First-principles data

Within MACE-MPA-0 (machine-learned potential), Ti4Mn3Rh (P4/mmm) (remark: without LO-TO splitting) is found to have a top optical phonon of 303 cm-1. Within r2SCAN+rVV10, SrCuPS4 (No. 82) (remark: without LO-TO splitting) is found to have a top optical phonon of 525 cm-1.